r²SCAN run on Rh2AuBi2 in P4/mbm finished: colour parameter L* = 76, CIELAB a* = 2, color parameter b* = -2, C* value in CIELAB color space = 3
r²SCAN run on Co-Zn-Ga compound Co2ZnGa2 in P4/mbm finished: colour parameter L* = 77, CIELAB a* = -1, color parameter b* = 7, C* value in CIELAB color space = 7
r²SCAN run on NaPd3Ge2 in Imma finished: colour parameter L* = 74, CIELAB a* = 1, color parameter b* = -1, C* value in CIELAB color space = 1
r²SCAN run on Ho-Pt compound Ho3Pt4 in R-3 finished: colour parameter L* = 79, CIELAB a* = -2, color parameter b* = 5, C* value in CIELAB color space = 6
r²SCAN run on La-Ni-Ir compound LaNi2Ir in R-3m finished: colour parameter L* = 80, CIELAB a* = 2, color parameter b* = 3, C* value in CIELAB color space = 3
r²SCAN run on Y-Mg-Au compound YMg3Au4 in P4/mmm finished: colour parameter L* = 91, CIELAB a* = -1, color parameter b* = 7, C* value in CIELAB color space = 7
r²SCAN run on Mo10Si5P in I422 finished: colour parameter L* = 78, CIELAB a* = 1, color parameter b* = -2, C* value in CIELAB color space = 3
r²SCAN run on Hf4C2TeS in P-6m2 finished: colour parameter L* = 74, CIELAB a* = 3, color parameter b* = 11, C* value in CIELAB color space = 11
r²SCAN run on cobalt palladium arsenide (CoPdAs4) in P2/m finished: colour parameter L* = 79, CIELAB a* = -3, color parameter b* = 1, C* value in CIELAB color space = 4
r²SCAN run on palladium bismuth telluride (Pd8BiTe2) in C2/m finished: colour parameter L* = 80, CIELAB a* = 0.00, color parameter b* = 5, C* value in CIELAB color space = 5
r²SCAN run on Ti-W-Rh compound Ti2WRh9 in R3m finished: colour parameter L* = 84, CIELAB a* = -1, color parameter b* = -6, C* value in CIELAB color space = 6
r²SCAN run on Y-Cu-Ag compound Y2CuAg in Fm-3m finished: colour parameter L* = 69, CIELAB a* = 5, color parameter b* = 8, C* value in CIELAB color space = 9
r²SCAN+rVV10 run on barium lanthanum sulfide (Ba5La3S8) in R-3m finished: colour parameter L* = 29, CIELAB a* = 8, color parameter b* = -13, C* value in CIELAB color space = 16
r²SCAN run on strontium indium titanium oxide (Sr3InTi2O9) in P-3m1 finished: colour parameter L* = 40, CIELAB a* = -2, color parameter b* = -6, C* value in CIELAB color space = 6
r²SCAN run on Ba-Ag-In-Sn compound Ba2Ag3In4Sn in P-4m2 finished: colour parameter L* = 79, CIELAB a* = 1, color parameter b* = 2, C* value in CIELAB color space = 2
r²SCAN run on La-Au-Al compound LaAu2Al3 in P6/mmm finished: colour parameter L* = 82, CIELAB a* = -6, color parameter b* = 2, C* value in CIELAB color space = 6
r²SCAN run on MgHfB4 in Immm finished: colour parameter L* = 71, CIELAB a* = 3, color parameter b* = -2, C* value in CIELAB color space = 4
r²SCAN run on Sc-Rh-Pd-Zn compound Sc4Rh2PdZn in R-3m finished: colour parameter L* = 71, CIELAB a* = 2, color parameter b* = 14, C* value in CIELAB color space = 14
r²SCAN run on CaYbC2Br in P-1 finished: colour parameter L* = 52, CIELAB a* = 9, color parameter b* = 15, C* value in CIELAB color space = 18
r²SCAN run on La-Pt-Au compound La2PtAu in Amm2 finished: colour parameter L* = 72, CIELAB a* = 11, color parameter b* = 7, C* value in CIELAB color space = 13
r²SCAN run on La-Cu-Al compound La2CuAl3 in P63/mmc finished: colour parameter L* = 84, CIELAB a* = -3, color parameter b* = 2, C* value in CIELAB color space = 3
r²SCAN run on Ba-Ir-Ga compound Ba2IrGa6 in P-3m1 finished: colour parameter L* = 81, CIELAB a* = -3, color parameter b* = 8, C* value in CIELAB color space = 9
r²SCAN+rVV10 run on La2GeTe in R-3m finished: colour parameter L* = 64, CIELAB a* = -2, color parameter b* = -5, C* value in CIELAB color space = 5
r²SCAN run on Ti3CoAl3Si2 in P-62m finished: colour parameter L* = 77, CIELAB a* = -1, color parameter b* = -1, C* value in CIELAB color space = 1
r²SCAN run on CoCrN2 in R3m finished: colour parameter L* = 76, CIELAB a* = 0.00, color parameter b* = 3, C* value in CIELAB color space = 3
r²SCAN run on Mn-Co-Al compound MnCoAl2 in I4/mmm finished: colour parameter L* = 78, CIELAB a* = 3, color parameter b* = 2, C* value in CIELAB color space = 3
r²SCAN run on Sc-Ni-Rh-Ga compound ScNiRhGa in F-43m finished: colour parameter L* = 71, CIELAB a* = 1, color parameter b* = 0.00, C* value in CIELAB color space = 1
r²SCAN run on WNiB2 in Pnma finished: colour parameter L* = 76, CIELAB a* = 4, color parameter b* = 5, C* value in CIELAB color space = 6
r²SCAN run on V2Ru in Cmcm finished: colour parameter L* = 83, CIELAB a* = 0.00, color parameter b* = 0.00, C* value in CIELAB color space = 1
r²SCAN run on La-Ir-Pt-Sn compound LaIrPtSn2 in P4/nmm finished: colour parameter L* = 73, CIELAB a* = 3, color parameter b* = 6, C* value in CIELAB color space = 7
r²SCAN run on ytterbium nickel germanide (YbNiGe) in Pnma finished: colour parameter L* = 75, CIELAB a* = 0.00, color parameter b* = 6, C* value in CIELAB color space = 6
r²SCAN run on calcium palladium germanide (Ca3Pd4Ge4) in I-43m finished: colour parameter L* = 77, CIELAB a* = -2, color parameter b* = 9, C* value in CIELAB color space = 9